First-principles data

Task: estimate the GFN1-xTB (tight binding) result for Zr2WMoS8 (space group Pmm2) (remark: doubtful: it relaxed to a cell whose proportions differ from the given one's by over 8%).
Answer: cell volume (12 atoms) 231.1 Å³ and volume per atom 19.26 Å³

Task: estimate the SevenNet-0 (machine-learned potential) result for NbMoGe4 (space group C2/m).
Answer: cell volume 195.4 Å³, number of formula units Z 2 and volume per atom 16.28 Å³

Q: What does HISS give for Y3Pd2Mg (space group P4/mmm)?
A: The cell volume is 142.9 Å³ and the number of formula units Z is 1.

Task: estimate the r2SCAN+rVV10 result for GaPH4Cl4 (space group I41/a).
Answer: cell volume (Z = 4) 791.2 Å³

Task: estimate the r2SCAN meta-GGA result for SrNiSnN (space group P4/nmm).
Answer: cell volume 147.3 Å³ and number of atoms in the cell 8

Q: What does vdW-DF2 give for Ca2LaBiO6 (space group C2/m)?
A: The cell volume (Z = 2) is 335.4 Å³.

Q: What does r2SCAN meta-GGA give for CrPd3Au4 (space group Immm)?
A: The cell volume is 258.7 Å³ and the number of formula units Z is 2.

Q: What does r2SCAN meta-GGA give for Mn5NiSi6 (space group P21)?
A: The cell volume is 278.2 Å³ and the number of atoms in the cell is 24.

Task: estimate the SevenNet-0 (machine-learned potential) result for SmTlS2 (space group R-3m).
Answer: cell volume (hexagonal axes) 334.9 Å³, number of formula units Z 3 and volume per atom 27.91 Å³

Task: estimate the DFT (PBEsol) result for NbZr2CN2 (space group Immm).
Answer: cell volume (Z = 2) 140.0 Å³

Q: What does PW91 give for ordered Ca0.25Sr0.75 (space group Pm-3m)?
A: The cell volume is 188.2 Å³, the number of atoms in the cell is 4 and the volume per atom is 47.06 Å³.

Q: What does DFT (PBEsol) give for Rb2SeBr4 (space group I4/mmm)?
A: The cell volume is 519.5 Å³, the number of atoms in the cell is 14 and the volume per atom is 37.11 Å³.

Task: estimate the r2SCAN meta-GGA result for CeThN2Te (space group I4mm).
Answer: cell volume (Z = 2) 213.4 Å³ and volume per atom 21.34 Å³

Q: What does rVV10 give for ordered SnS0.5Se0.5 (space group Pmn21)?
A: The cell volume (8 atoms) is 219.9 Å³.

Q: What does DFT-LDA give for AgNi2Sn (space group P4/mmm)?
A: The cell volume (Z = 1) is 55.05 Å³.

Task: estimate the SevenNet-0 (machine-learned potential) result for Ba3Cu3SiGe2 (space group R32).
Answer: cell volume (hexagonal axes) 717.9 Å³ and number of formula units Z 3

Task: estimate the r2SCAN meta-GGA result for LaLuY2O6 (space group Cm).
Answer: cell volume 281.4 Å³, number of atoms in the cell 20 and volume per atom 14.07 Å³

Task: estimate the HSE06 hybrid DFT result for pyrochlore Y2Ge2O7 (space group Fd-3m).
Answer: cell volume (Z = 8) 968.0 Å³

Q: What does r2SCAN+rVV10 give for Sr3PtZn2Ge3 (space group P-6m2)?
A: The cell volume is 217.4 Å³, the number of formula units Z is 1 and the volume per atom is 24.16 Å³.

Q: What does DFT-LDA give for Cs2PdCl6 (space group Fm-3m)?
A: The cell volume (Z = 4) is 951.4 Å³.

Task: estimate the r2SCAN+rVV10 result for D022 NbAl3 (space group I4/mmm).
Answer: cell volume 125.5 Å³ and number of atoms in the cell 8

Q: What does DFT-LDA give for Mg3SSe2 (space group Immm)?
A: The cell volume (Z = 2) is 224.1 Å³.

Task: estimate the PET-OMAD-S (machine-learned potential) result for CuSr2CBr (space group P4/mmm).
Answer: cell volume 111.2 Å³, number of atoms in the cell 5 and volume per atom 22.25 Å³

Q: What does MACE-MPA-0 (machine-learned potential) give for TaCoIr2 (space group I-4m2)?
A: The cell volume is 114.4 Å³ and the number of atoms in the cell is 8.

Q: What does DFT (PBE) give for Ca5Pb3 (space group P63/mcm)?
A: The cell volume is 538.6 Å³ and the number of atoms in the cell is 16.

Q: What does PET-OMat-S (machine-learned potential) give for TiNbNi8Ga2 (space group P-1)?
A: The cell volume (Z = 1) is 147.5 Å³ and the volume per atom is 12.29 Å³.

Task: estimate the r2SCAN meta-GGA result for HfSi2 (space group P6/mmm).
Answer: cell volume (Z = 1) 48.49 Å³

Task: estimate the MACE-MPA-0 (machine-learned potential) result for Ti2Pt3Ga (space group P4/mmm).
Answer: cell volume 93.93 Å³, number of formula units Z 1 and volume per atom 15.65 Å³

Task: estimate the r2SCAN meta-GGA result for HgZnS2 (space group Pna21).
Answer: cell volume 360.3 Å³ and number of formula units Z 4

Task: estimate the DFT (PBEsol) result for gray antimony (Sb).
Answer: cell volume (hexagonal axes) 177.9 Å³ and number of atoms in the cell 6

Q: What does MACE-MPA-0 (machine-learned potential) give for HfTiFe3As2 (space group R3m)?
A: The cell volume (hexagonal axes) is 286.9 Å³ and the number of formula units Z is 3.

Q: What does r2SCAN meta-GGA give for Mn2BN (space group P63/mmc)?
A: The cell volume is 71.04 Å³ and the number of formula units Z is 2.